At the DFT-LDA level, monoclinic W2Mo2SSe7 (Pm) ((001) plane strained biaxially by +4.5%) shows a hole mass (harmonic mean over directions) of 0.707 m_e. According to r2SCAN meta-GGA, Li2ZnSi2 (I41/amd) has a density of 3.03 g/cm³, a cohesive energy of 2.99 eV/atom and a states at Fermi level of 0.057 per eV per atom. At the r2SCAN+rVV10 level, rhombohedral Pb3Bi2 (R-3m) shows a calculated band gap of 0.00 eV. At the r2SCAN+rVV10 level, orthorhombic K4CuO2Br2 (Ibam) shows a density of 2.95 g/cm³, an energy above competing phases of 72 meV/atom and a cohesive energy of 3.33 eV/atom. According to r2SCAN meta-GGA, Mn2RhGe (F-43m) has a density of 8.48 g/cm³, an energy above competing phases of 72 meV/atom, a cohesive energy of 4.29 eV/atom and a states at Fermi level of 0.41 per eV per atom. At the DFT (PBEsol) level, hcp Cd (uniaxial [0001] strain of +1.6%) shows a lattice constant a of 2.933 Å, a lattice constant c of 5.737 Å, a density of 8.735 g/cm³, a mean distance to the nearest neighbour of 2.933 Å, a shortest distance from Cd to its first shell of neighbours of 2.933 Å and a longest distance from Cd to its first shell of neighbours of 3.331 Å. Experimentally, unstrained Cd (P63/mmc) has a = 2.98 Å. Experimentally, unstrained Cd (distorted hexagonal, P63/mmc) has a density of 8.65 g/cm³. At the RPBE level, Pt/Rh/Ru(0001) at −0.4% strain shows a d-band centre of -2.45 eV, a lowest exchange energy with the second layer of 0.57 eV and a height of OH above the scaling line of 0.25 eV. At the r2SCAN+rVV10 level, orthorhombic SrSnSiS4 (Ama2) shows a net moment of 0.00 μB per atom. According to HSE06 hybrid DFT, K2TiCl6 (I4/m) has a band gap by HSE06 of 3.47 eV. According to r2SCAN+D4, rhombohedral Ge5Te4Se (R3m) has a density of 5.86 g/cm³. At the DFT (PBEsol) level, Mg2SiO4 (Fd-3m) (+0.8% biaxial strain in the (001) plane) shows a lowest optical phonon at the zone centre (negative if imaginary) of 191.6 cm⁻¹, a mean lattice thermal conductivity at 300 K of 27.79 W/(m K), a lattice thermal conductivity across the c axis at 300 K of 27.17 W/(m K), a lattice thermal conductivity along the c axis at 300 K of 29.02 W/(m K) and a mean lattice thermal conductivity at 300 K with a single isotope of each element of 28.54 W/(m K). In experiments on unstrained Mg2SiO4 (Pnma), the thermal conductivity is 0.034 W/(cm K) (ceramic, 298 K, sintered, bulk density 2.8 g/cm3). In experiments on unstrained Mg2SiO4 (forsterite, Pnma), the thermal conductivity is 5.573 W/(m K) and the thermal conductivity is 3.46 W/(m K) (ceramic). According to linear response in PBEsol, hexagonal CaCu5 (P6/mmm) has an electron-phonon coupling λ of 0.20.